DFT results

[PET-OMat-S+D3(BJ) (machine-learned potential)] ZnHg3Se4 in Cm: aggregate shear-wave velocity VS = 1.376 km s⁻¹, θD from the mean sound velocity = 152.6 K
[GFN1-xTB (tight binding)] B3N2P in Imm2, no. 44: aggregate shear-wave velocity VS = 8.417 km s⁻¹, θD from the mean sound velocity = 1392 K
[SevenNet-l3i5 (machine-learned potential)] Lu2NO in Imma, no. 74: aggregate shear-wave velocity VS = 2.794 km s⁻¹, θD from the mean sound velocity = 394.3 K
[PET-OMat-S (machine-learned potential)] intermetallic NiPt7Al4 in Pm, no. 6: aggregate shear-wave velocity VS = 2.132 km s⁻¹, θD from the mean sound velocity = 292.4 K
[SevenNet-0 (machine-learned potential)] Y2BiTe (yttrium bismuth telluride) in Imma, no. 74: aggregate shear-wave velocity VS = 1.438 km s⁻¹, θD from the mean sound velocity = 154.5 K
[r2SCAN] Hf6CN in P312, no. 149: aggregate shear-wave velocity VS = 2.559 km s⁻¹, θD from the mean sound velocity = 325.7 K
[PBEsol] ordered KAgCdSe0.5S1.5 in P1, no. 1: aggregate shear-wave velocity VS = 1.343 km s⁻¹, θD from the mean sound velocity = 151.1 K
[PBEsol] Na2AcYSe4 (sodium actinium yttrium selenide) in P2/m, no. 10: aggregate shear-wave velocity VS = 2.077 km s⁻¹, θD from the mean sound velocity = 227.8 K
[SOGGA] La6C2BiSb in Fm-3m: aggregate shear-wave velocity VS = 2.378 km s⁻¹, θD from the mean sound velocity = 262.8 K
[PBEsol] BaAl3GaO7 (barium aluminum gallium oxide) in P63, no. 173: aggregate shear-wave velocity VS = 4.173 km s⁻¹, θD from the mean sound velocity = 606.3 K
[SevenNet-l3i5 (machine-learned potential)] intermetallic V2Fe3NiZn6 in I4mm, no. 107: aggregate shear-wave velocity VS = 2.407 km s⁻¹, θD from the mean sound velocity = 343.9 K